{"compound": "MgCrBO4", "space_group": "#62", "system": "600 K", "method": "r2SCAN+U", "lattice thermal conductivity (a) [W/(m K)]": 5.5, "lattice thermal conductivity (b) [W/(m K)]": 11, "lattice thermal conductivity (c) [W/(m K)]": 12}
{"compound": "Ga2Al4P3As3", "space_group": "Pm", "system": "-1.5% biaxial strain in the (001) plane", "method": "GFN1-xTB (tight binding)", "volume [Å³ per atom]": 21.5}
{"compound": "Y2Pd5Cu", "space_group": "Pbam", "method": "r2SCAN", "mean Bader charge (Y) [e]": 1.71, "mean Bader charge (Pd) [e]": -0.66, "mean Bader charge (Cu) [e]": -0.14}
{"compound": "CuMg3Zn2", "space_group": "#38", "method": "vdW-DF3-opt2", "volume [Å³ per atom]": 17.5}
{"compound": "UV3O10", "space_group": "#2", "method": "r2SCAN+U", "volume [Å³ per atom]": 12.2}
{"compound": "RbSrLa(PO4)2", "space_group": "#172", "method": "HSE06", "theoretical least direct gap [eV]": 6.30}
{"compound": "baddeleyite-type TiO2", "space_group": "P21/c", "system": "N on O's site, site 4e at 0.05 0.74 0.54", "method": "r2SCAN with HSE06 band edges", "remark": "further charges may be stable", "zero phonon line (electron capture at charge 0) [eV]": 2.64, "relaxation energy (electron capture at charge 0) [eV]": 1.01, "mean phonon energy (electron capture at charge 0) [meV]": 57, "lower bound on the Huang Rhys factor (electron capture at charge 0)": 17.8, "classical barrier to nonradiative capture (electron capture at charge 0) [eV]": 0.65, "emission peak if radiative (electron capture at charge 0) [eV]": 1.62}
{"compound": "FeCo3Ga2", "space_group": "#65", "method": "LDA", "net magnetic moment [μB per atom]": 0.84}
{"compound": "Ce2N2H", "space_group": "#164", "method": "r2SCAN", "field gradient Vzz (N) [×10²¹ V/m²]": 1.17, "field gradient's asymmetry (N)": 0.00, "quadrupole coupling size (N) [MHz]": 0.577, "highest NQR line (N) [MHz]": 0.433, "field gradient Vzz (H) [×10²¹ V/m²]": -0.05, "field gradient's asymmetry (H)": 0.00}
{"compound": "Li2Ni31O32", "space_group": "#164", "method": "r2SCAN+U", "volume [Å³ per atom]": 9.1}
{"compound": "Al3AsTe3", "space_group": "Cm", "method": "r2SCAN", "refractive indices for light polarised (along b)": 2.759, "refractive indices for light polarised (at θ = 12° from z and φ = 0° from x)": 2.789, "refractive indices for light polarised (at θ = 78° from z and φ = 180° from x)": 2.812}
{"compound": "Co2FeGa", "space_group": "Fm-3m", "system": "(111) surface, ending in half a plane of Co over Fe", "method": "r2SCAN", "work function [eV]": 4.09}
{"compound": "Ba3Zn2Sn2", "space_group": "#12", "method": "r2SCAN", "wavelength (dip in reflectance) [nm]": 450, "reflectance (dip in reflectance) [%]": 40}
{"compound": "Ba3Al2MoO9", "space_group": "#164", "system": "2 GPa", "method": "PET-OMAD-S (machine-learned potential)", "lowest optical phonon at the zone centre (negative if imaginary) [cm⁻¹]": 112.0}
{"compound": "Rb2TaTe3", "space_group": "#2", "method": "r2SCAN+rVV10", "shear modulus [GPa]": 6.5, "Young's modulus [GPa]": 16.8, "Poisson ratio": 0.30, "density [g/cm³]": 4.91, "hydrostatic bulk modulus [GPa]": 13.6, "universal anisotropy index": 2.7}
{"compound": "Ag2HgGeTeS3", "space_group": "#8", "method": "r2SCAN + spin-orbit coupling", "remark": "The undoped crystal's own electrons and holes change the coefficient by 10 μV/K or more up to 10¹⁸ per cm³ at 300 K, up to 10¹⁹ at 600 K and up to 10²⁰ at 900 K, and the second set's often at heavier doping and lower temperature too. Those values, of which some even have their sign reversed, hang on the gap, and on giving electrons and holes the same relaxation time. r2SCAN usually makes a gap too narrow. HSE06 gives these bands a gap of 0.80 eV", "undoped Seebeck coefficient with scattering by density of states (300 K) [μV/K]": -428, "undoped Seebeck coefficient with scattering by density of states (600 K) [μV/K]": -205, "undoped Seebeck coefficient with scattering by density of states (900 K) [μV/K]": -140}